GFN1-xTB (tight binding) predicts that 4H hexagonal metallic silver has a unit cell volume (4 atoms) of 75.60 Å³.
PBEsol gives Nb$_{8}$Ta$_{3}$AlMo$_{4}$ [Pm-3m, #221] a unit cell volume of 269.3 Å³, a number of atoms in the cell of 16 and a volume per atom of 16.83 Å³.
PET-MAD-S 1.6 (machine-learned potential) gives CaMg2Al2N4 [Cm] a unit cell volume of 215.4 Å³ and a number of atoms in the cell of 18.
SevenNet-0 (machine-learned potential) gives SrNiSe2 [Cmcm] (remark: doubtful: it relaxed to a cell whose proportions differ from the given one's by over 8%) a cell volume (Z = 4) of 404.7 Å³.
r2SCAN+rVV10 gives Pb2CdO2Cl2 [C2/m] a volume of the conventional unit cell (Z = 2) of 299.9 Å³.
r2SCAN predicts that ZrPt$_{2}$In [Pmmm, #47] has a unit cell volume of 74.10 Å³ and a number of atoms in the cell of 4.
PET-OMAD-S (machine-learned potential) predicts that AlAgCu$_{4}$ [F-43m, #216] has a unit-cell volume of 312.1 Å³, a number of formula units Z of 4 and a volume per atom of 13.01 Å³.
revPBE+D3(BJ) predicts that Cd2SSe [P3m1] has a unit-cell volume of 106.5 Å³ and a number of formula units Z of 1.
PET-OMat-S (machine-learned potential) gives Fe$_{3}$PtB$_{2}$ [Fmm2, #42] a unit cell volume (24 atoms) of 240.9 Å³.
PBEsol predicts that LaPd [P2$_{1}$/m, #11] has a volume of the conventional unit cell of 98.14 Å³, a number of atoms in the cell of 4 and a volume per atom of 24.54 Å³.
PET-OMat-S (machine-learned potential) predicts that CuNi$_{11}$Al$_{4}$ [Pm-3m, #221] has a unit cell volume of 181.8 Å³ and a number of formula units Z of 1.
r2SCAN gives Pt$_{6}$TlGa$_{5}$ [P-62m, #189] a cell volume V (Z = 1) of 210.6 Å³.
PET-OMat-S (machine-learned potential) gives Rh$_{4}$Ni$_{2}$In$_{2}$BC [I4/mmm, #139] a cell volume V (20 atoms) of 266.4 Å³.
PBEsol gives B$_{4}$P$_{2}$AsSb [P-4m2, #115] a conventional cell volume of 107.9 Å³, a number of atoms in the cell of 8 and a volume per atom of 13.49 Å³.
PBEsol gives FeIn [P6/mmm, #191] a cell volume V (6 atoms) of 104.5 Å³.
SevenNet-l3i5+D3(BJ) (machine-learned potential) predicts that wurtzite beryllium monosulfide has a unit cell volume (4 atoms) of 56.41 Å³ and a volume per atom of 14.10 Å³.